Simulation summary

Zr<sub>4</sub>Hf<sub>2</sub>B<sub>3</sub>C (C2, No. 5) / hybrid DFT (HSE06) / conventional cell volume 329.6 Å³ / number of formula units Z 2 / volume per atom 16.48 Å³
CuLiS (Cmcm, No. 63) / r2SCAN+D4 / conventional cell volume 200.3 Å³ / number of atoms in the cell 12
La<sub>4</sub>B<sub>3</sub>N<sub>6</sub> (C2/m, No. 12) / r2SCANh / conventional cell volume 796.6 Å³ / number of formula units Z 4 / volume per atom 15.32 Å³
ordered In<sub>0.5</sub>Ga<sub>0.5</sub>N (P-4m2, No. 115) / PET-MAD-S 1.6 (machine-learned potential) / conventional cell volume (4 atoms) 53.44 Å³
InLuYO<sub>2</sub> (I4mm, No. 107) / DFT (r2SCAN) / conventional cell volume 201.4 Å³ / number of atoms in the cell 10
AlGaP2 (Pmn21) / DFT (r2SCAN) / conventional cell volume (8 atoms) 171.6 Å³ / volume per atom 21.45 Å³
ZnLiPO<sub>4</sub> (I-4, No. 82) / DFT-PBEsol / conventional cell volume (Z = 2) 166.0 Å³
AgPdSrBa (Amm2, No. 38) / r2SCAN+SOC / conventional cell volume 250.2 Å³ / number of atoms in the cell 8